Simulation summary

## LiNi₂Y₆ [Immm], (1 0 0) face, spin-paired calculation
PBEsol results
surface energy γ: 1.0 J m⁻²

## IrNi₅ [P6̄2m], (101̄0) face, slab thickness = 15.0 Å
MACE-MPA-0 (machine-learned potential) results
surface energy γ: 2.4 J m⁻²